DFT results

TiPN3 (Amm2, #38) by r²SCAN => mean on site force constant (Ti) 369 N/m, mean on site force constant (P) 647 N/m, mean on site force constant (N) 357 N/m